Computed values

* intermetallic ScTaCo<sub>2</sub>Bi<sub>2</sub> in Pmn2<sub>1</sub>: r2SCAN meta-GGA m<sub>e</sub>* 1.40 mₑ